Calculated properties

HSE12s run on BaPtSn₂Si (space group I4mm) finished: cell volume V = 241.0 Å³, number of atoms in the cell = 10, volume per atom = 24.10 Å³
r2SCAN+rVV10 run on RuBrCl7 (space group C2) finished: unit cell volume (36 atoms) = 933.8 Å³
r2SCAN+rVV10 run on monoclinic LaNbO₄ finished: cell volume V (24 atoms) = 330.7 Å³
r2SCAN+rVV10 run on RhReAs2Te2 (space group P21212) finished: unit cell volume = 243.5 Å³, number of formula units Z = 2
r²SCAN run on ScZnSn (space group P6₃/mmc) finished: unit cell volume = 247.1 Å³, number of formula units Z = 4, volume per atom = 20.59 Å³
r2SCAN+SOC run on Au₄Si (space group I4/m) finished: unit-cell volume (10 atoms) = 170.8 Å³
r²SCAN run on V₃Mn₄Al (space group Pmmm) finished: volume of the unit cell (8 atoms) = 108.5 Å³
r²SCAN run on Nb₄Mo₃Fe (space group Pmmm) finished: volume of the unit cell (8 atoms) = 130.0 Å³
r2SCAN+U run on Li₂CoW₂O₈ (space group P1̄) finished: unit cell volume = 135.8 Å³, number of formula units Z = 1, volume per atom = 10.45 Å³
Tersoff (force field) run on 21R-SiC (space group R3m) finished: volume of the unit cell (hexagonal axes) = 434.9 Å³, number of formula units Z = 21
r²SCAN run on Ba3La (space group Fm-3m) finished: unit cell volume = 884.0 Å³, number of formula units Z = 4, volume per atom = 55.25 Å³
r²SCAN run on CsLi₂Br₃ (space group P4̄m2) finished: volume of the conventional unit cell (6 atoms) = 180.2 Å³
r2SCAN+rVV10 run on Ca₄Te₃S (space group P4/mmm) finished: unit cell volume = 238.6 Å³, number of formula units Z = 1, volume per atom = 29.83 Å³
r²SCAN run on Al₃BS₆ (space group Pc) finished: unit-cell volume (20 atoms) = 403.4 Å³
PET-MAD-S 1.6 (machine-learned potential) run on NaTlS₂ (space group R3m) finished: unit-cell volume (hexagonal axes) = 271.8 Å³, number of formula units Z = 3, volume per atom = 22.65 Å³
PET-MAD-S 1.6+D3(BJ) (machine-learned potential) run on LaSc₂H₃At₆ (space group Cm) finished: unit-cell volume = 657.2 Å³, number of formula units Z = 2
EAM (force field) run on TaW₅Ti₂ (space group I4/mmm) finished: volume of the conventional unit cell = 263.4 Å³, number of atoms in the cell = 16, volume per atom = 16.46 Å³
r2SCAN+rVV10 run on CoMnS2 (space group Pmc21) finished: conventional cell volume = 154.9 Å³, number of formula units Z = 2
PBE+D3(BJ) run on WVS2Se2 (space group P-6m2) finished: volume of the conventional unit cell (6 atoms) = 109.6 Å³
PET-OMat-S (machine-learned potential) run on GaAlPN (space group I2₁2₁2₁) finished: unit cell volume (Z = 4) = 245.0 Å³
GGA-PBEsol run on Ga₅AlN₆ (space group Pm) finished: volume of the unit cell (12 atoms) = 134.6 Å³
HSE run on CaAu4Sb2 (space group R-3m) finished: volume of the unit cell (hexagonal axes, 21 atoms) = 471.9 Å³, volume per atom = 22.47 Å³
r²SCAN run on BaAuScS₃ (space group P2₁/m) finished: volume of the unit cell (12 atoms) = 278.6 Å³
PET-MAD-S 1.6 (machine-learned potential) run on CaMg₂Al₆C₆ (space group P3̄1m) finished: conventional cell volume = 180.7 Å³, number of formula units Z = 1
GGA-PBEsol run on YCrO₃ (space group Pm3̄m) (remark: not the ground state) finished: cell volume = 53.73 Å³, number of formula units Z = 1
PET-OMat-S (machine-learned potential) run on wurtzite-derived MgGeN₂ finished: unit cell volume = 193.4 Å³, number of formula units Z = 4
r2SCAN+rVV10 run on ScIrCoSn (space group F4̄3m) finished: unit cell volume (Z = 4) = 255.1 Å³, volume per atom = 15.94 Å³
DFT-LDA run on NaBiS2 (space group Fdd2) (remark: doubtful) finished: volume of the unit cell = 722.3 Å³, number of atoms in the cell = 32
PET-OMAD-S (machine-learned potential) run on InAlO₃ (space group R3c) finished: unit cell volume (hexagonal axes) = 306.5 Å³, number of formula units Z = 6, volume per atom = 10.22 Å³
GGA-PBEsol run on Ni4In2SnBi5 (space group P-42m) finished: unit cell volume = 265.1 Å³, number of atoms in the cell = 12
DFT-LDA run on ScNi (space group Pm3̄m) finished: conventional cell volume = 29.35 Å³, number of atoms in the cell = 2, volume per atom = 14.68 Å³
MACE-MPA-0 (machine-learned potential) run on TiN (space group P6̄m2) finished: unit cell volume = 19.54 Å³, number of formula units Z = 1